compound	space group	method	remark	result	measured
ScRhSi	P-62m, no. 189	r2SCAN meta-GGA	-	E above hull 35 meV atom⁻¹; cohesive energy (E$_{coh}$) 5.85 eV/atom; DOS at the Fermi level 0.30 per eV per atom; bare Sommerfeld coefficient 2.10 mJ/(mol K²); density ρ 6.21 g/cc	-
CuAg4Ga7	P-3m1	r2SCAN meta-GGA	-	E above hull 83 meV atom⁻¹; cohesive energy (E$_{coh}$) 2.89 eV/atom; DOS at the Fermi level 0.27 per eV per atom; bare Sommerfeld coefficient 7.7 mJ/(mol K²); density ρ 8.23 g/cc	-
SrPdAs	P63/mmc	r2SCAN meta-GGA	-	E above hull 0.0 meV atom⁻¹; cohesive energy (E$_{coh}$) 4.00 eV/atom; DOS at the Fermi level 0.60 per eV per atom; bare Sommerfeld coefficient 4.23 mJ/(mol K²); density ρ 6.28 g/cc	-
SrPd3Ga9	C2/m	r2SCAN meta-GGA	-	E above hull 111 meV atom⁻¹; cohesive energy (E$_{coh}$) 3.45 eV/atom; DOS at the Fermi level 0.27 per eV per atom; bare Sommerfeld coefficient 8.3 mJ/(mol K²); density ρ 7.72 g/cc	-
Ba$_3$In$_2$Ga$_2$	C2/m, no. 12	r2SCAN meta-GGA	-	E above hull 36 meV atom⁻¹; cohesive energy (E$_{coh}$) 2.91 eV/atom; DOS at the Fermi level 0.53 per eV per atom; bare Sommerfeld coefficient 8.75 mJ/(mol K²); density ρ 5.25 g/cc	-
Nd$_3$Ag$_4$Sn$_4$	Immm, no. 71	r2SCAN meta-GGA	4f levels left out	E above hull 0.0 meV atom⁻¹; DOS at the Fermi level 0.20 per eV per atom; bare Sommerfeld coefficient 5.3 mJ/(mol K²); density ρ 8.31 g/cc; ΔE$_f$ with SOC -0.608 eV/atom	-
Y$_2$AgGa$_3$	Fmmm, no. 69	r2SCAN meta-GGA	-	E above hull 18 meV atom⁻¹; cohesive energy (E$_{coh}$) 3.93 eV/atom; DOS at the Fermi level 0.48 per eV per atom; bare Sommerfeld coefficient 6.72 mJ/(mol K²); density ρ 6.57 g/cc	-
Mg$_2$Co$_3$Ge	P6$_3$/mmc, no. 194	r2SCAN meta-GGA	-	E above hull 40 meV atom⁻¹; cohesive energy (E$_{coh}$) 3.72 eV/atom; DOS at the Fermi level 0.66 per eV per atom; bare Sommerfeld coefficient 9.42 mJ/(mol K²); density ρ 5.99 g/cc	-
Mn	I4/mmm	r2SCAN meta-GGA	-	E above hull 0.0 meV atom⁻¹; cohesive energy (E$_{coh}$) 3.23 eV/atom; DOS at the Fermi level 0.70 per eV per atom; bare Sommerfeld coefficient 1.66 mJ/(mol K²); density ρ 6.11 g/cc	Mn (I-43m): cohesive energy = 68 kcal/mol (298 K); Mn (cubic): Sommerfeld coefficient = 14 mJ/(mol K²); Mn (α, body-centered cubic, I-43m): density = 7.44 g/cm³
SrIrGe$_2$Si	I4mm, no. 107	r2SCAN meta-GGA	-	E above hull 69 meV atom⁻¹; cohesive energy (E$_{coh}$) 4.85 eV/atom; DOS at the Fermi level 0.33 per eV per atom; bare Sommerfeld coefficient 3.85 mJ/(mol K²); density ρ 7.68 g/cc; ΔE$_f$ with SOC -0.577 eV/atom	-
Mg$_{16}$CrAl$_{12}$	R3m, no. 160	r2SCAN meta-GGA	-	E above hull 37 meV atom⁻¹; cohesive energy (E$_{coh}$) 2.56 eV/atom; DOS at the Fermi level 0.32 per eV per atom; bare Sommerfeld coefficient 21.8 mJ/(mol K²); density ρ 2.25 g/cc	-
Ti$_3$CoC	Cmcm, no. 63	r2SCAN meta-GGA	-	E above hull 86 meV atom⁻¹; cohesive energy (E$_{coh}$) 5.81 eV/atom; DOS at the Fermi level 0.62 per eV per atom; bare Sommerfeld coefficient 7.30 mJ/(mol K²); density ρ 5.45 g/cc	-
MgPd$_3$Au$_2$	Cmmm, no. 65	r2SCAN meta-GGA	-	E above hull 44 meV atom⁻¹; cohesive energy (E$_{coh}$) 3.85 eV/atom; DOS at the Fermi level 0.25 per eV per atom; bare Sommerfeld coefficient 3.54 mJ/(mol K²); density ρ 12.78 g/cc; ΔE$_f$ with SOC -0.373 eV/atom	-
MnCo4Ga3	Pmmm	r2SCAN meta-GGA	-	E above hull 8 meV atom⁻¹; cohesive energy (E$_{coh}$) 4.04 eV/atom; DOS at the Fermi level 0.35 per eV per atom; bare Sommerfeld coefficient 6.56 mJ/(mol K²); density ρ 8.83 g/cc	-
Ca$_6$Ag$_5$Sb	Immm, no. 71	r2SCAN meta-GGA	-	E above hull 52 meV atom⁻¹; cohesive energy (E$_{coh}$) 2.90 eV/atom; DOS at the Fermi level 0.44 per eV per atom; bare Sommerfeld coefficient 12.6 mJ/(mol K²); density ρ 4.87 g/cc; ΔE$_f$ with SOC -0.447 eV/atom	-
CaLaAuSn	F-43m, no. 216	r2SCAN meta-GGA	-	E above hull 37 meV atom⁻¹; cohesive energy (E$_{coh}$) 4.03 eV/atom; DOS at the Fermi level 0.14 per eV per atom; bare Sommerfeld coefficient 1.32 mJ/(mol K²); density ρ 7.38 g/cc; ΔE$_f$ with SOC -0.856 eV/atom	-